BiOF (space group R3) by r2SCAN => magnetization M 0.00 Bohr magnetons per atom
Y$_{2}$MnScS$_{6}$ (space group P2$_{1}$/c), T/K = 600 by r2SCAN => ω at 50% κ$_{ph}$ accumulation 59 cm-1, ω at 90% κ$_{ph}$ accumulation 207 cm-1
CaNiSi$_{4}$O$_{10}$ (space group P2) by r²SCAN+U => hole effective mass at 5° from the a axis 7.8 m_e, valence-band hole effective mass at an angle of 5° to the reciprocal axis c* 9.6 m_e
Cu$_{10}$Mn$_{2}$Sb$_{4}$S$_{13}$ (space group I-42m) by r2SCAN => maximum local spin magnetic moment μ$_{spin}$ within a sphere 4.05 Bohr magnetons, mean spin-splitting energy over the uppermost 1 eV of the occupied bands 0.015 eV, average spin splitting in the lowest 1 eV of unoccupied states 0.052 eV, altermagnetic stabilisation energy, min E$_{other}$ − min E$_{AM}$ 8.2 meV per magnetic atom
Ga$_{2}$AlNP$_{2}$ (space group P3m1), Zn-on-Al substitution (next to 4 P), site fraction 1/6 by r2SCAN => calculated gap between the highest occupied and lowest unoccupied levels 0.000 eV
diamond-cubic Ge (space group Fd-3m), Hf substitutional by r²SCAN with HSE06 band edges (remark: further charges may be stable) => (0/-) level relative to the valence band maximum 0.71 eV, (0/-) level's depth below the conduction band minimum 0.05 eV
V$_{6}$Mo$_{3}$Cr (space group P2$_{1}$/m) by r2SCAN => average Bader charge of V 0.47 e, average Bader charge of Mo -0.79 e, average Bader charge of Cr -0.42 e
MnPt$_{3}$O$_{6}$ (space group Cmmm) by PBEsol+DMFT (remark: not the ground state) => largest paramagnetic-state d-shell local moment at long times 4.855 Bohr magnetons, largest unscreened (instantaneous) d-shell local moment 4.870 Bohr magnetons